DFT results

Q: What does HSE06 give for the (110) surface of VPd2Cu (P4/mmm) (7.7 Å film)?
A: The vacuum work function is 4.50 eV.

Q: What does r2SCAN+U give for LaMgFeSnO6 (Pc)?
A: The main component Vzz of the EFG tensor at Mg is 0.92 ×10²¹ V/m², the (Vxx − Vyy)/Vzz at the Mg site is 0.35, the absolute value of the nuclear quadrupole coupling constant of magnesium is 4.42 MHz, the max. NQR freq. (Mg) is 1.30 MHz, the main component Vzz of the EFG tensor at La is -15.2 ×10²¹ V/m² and the (Vxx − Vyy)/Vzz at the La site is 0.27.

Q: What does r2SCAN+rVV10 give for monoclinic CeRb2I4Br2 (C2/m)?
A: The absolute value of the nuclear quadrupole coupling constant of bromine is 52.9 MHz and the max. NQR freq. (Br) is 28.7 MHz.

Task: estimate the ωB97X result for chalcopyrite ZnSnN2 (I-42d).
Answer: computed direct band gap 5.910 eV